Calculated properties

r2SCAN+U predicts that CaLaCrMoO6 (Pc) has a total spin moment of 1.0 μB/formula unit.
r2SCAN gives Hf2W3Fe (P63/mmc) a total spin moment of 0.00 μB/formula unit.
r2SCAN gives Ir2NbGa (I4/mmm) a total spin moment of 0.00 μB/formula unit.
r2SCAN predicts that TiTa3Nb4 (P4/mmm) has a total spin moment of 1.23 μB/formula unit.
r2SCAN gives Hg4Cd30Te (P3) a total spin moment of 0.00 μB/formula unit.
optB86b-vdW gives 3R-WSe2 (R3m) a total spin moment of 0.00 μB/formula unit.
r2SCAN predicts that MgBe3TeSe3 (Pmn21) has a total spin moment of 0.00 μB/formula unit.
r2SCAN predicts that Rb2SnO3 (Cmcm) has a total spin moment of 0.00 μB/formula unit.